{"formula": "Cu₂CdGeTe₂Se₂", "sg": "Fmm2, no. 42", "xc": "r²SCAN+rVV10", "elastic constant (C44) [GPa]": 31.6, "elastic constant (C55) [GPa]": 30.6, "elastic constant (C66) [GPa]": 14.4}
{"formula": "indium(III) phosphate", "sg": "Pnma, no. 62", "xc": "r2SCAN meta-GGA", "elastic constant (C44) [GPa]": 59.6, "elastic constant (C55) [GPa]": 50.3, "elastic constant (C66) [GPa]": 65.4}
{"formula": "PrAuSn", "sg": "P6₃mc, no. 186", "xc": "r2SCAN meta-GGA", "elastic constant (C11) [GPa]": 147, "elastic constant (C12) [GPa]": 70.6, "elastic constant (C13) [GPa]": 53.5, "elastic constant (C33) [GPa]": 95.4, "elastic constant (C44) [GPa]": 52.9}
{"formula": "CsPO2F2", "sg": "Pnma", "xc": "r2SCAN meta-GGA", "elastic constant (C11) [GPa]": 19.4, "elastic constant (C12) [GPa]": 15.5, "elastic constant (C13) [GPa]": 8.2, "elastic constant (C22) [GPa]": 35.3, "elastic constant (C23) [GPa]": 13.1, "elastic constant (C33) [GPa]": 25.4}
{"formula": "C₁₇H₁₃FO₂", "sg": "P1̄, no. 2", "xc": "r²SCAN+rVV10", "elastic constant (C11) [GPa]": 19.1, "elastic constant (C12) [GPa]": 10.7, "elastic constant (C13) [GPa]": 10.4, "elastic constant (C22) [GPa]": 23.9, "elastic constant (C23) [GPa]": 14.6, "elastic constant (C33) [GPa]": 16.6}
{"formula": "Ta₂NbFe₉", "sg": "R3̄m, no. 166", "xc": "r2SCAN meta-GGA", "elastic constant (C11) [GPa]": 305, "elastic constant (C12) [GPa]": 123, "elastic constant (C13) [GPa]": 116, "elastic constant (C33) [GPa]": 314, "elastic constant (C44) [GPa]": 66.8, "elastic constant (C14) [GPa]": 10.2}
{"formula": "MnCrVS₄", "sg": "Cm, no. 8", "xc": "r2SCAN meta-GGA", "elastic constant (C11) [GPa]": 130, "elastic constant (C12) [GPa]": 45.1, "elastic constant (C13) [GPa]": 43.4, "elastic constant (C22) [GPa]": 130, "elastic constant (C23) [GPa]": 48.7, "elastic constant (C33) [GPa]": 155}
{"formula": "calcium triphosphide", "sg": "C2/m, no. 12", "xc": "r2SCAN meta-GGA", "elastic constant (C11) [GPa]": 115, "elastic constant (C12) [GPa]": 25.1, "elastic constant (C13) [GPa]": 30.5, "elastic constant (C22) [GPa]": 126, "elastic constant (C23) [GPa]": 35.3, "elastic constant (C33) [GPa]": 98.8}